GdLiO2 in R-3m
functional: HSE12s
atomic volume: 16 Å^3/atom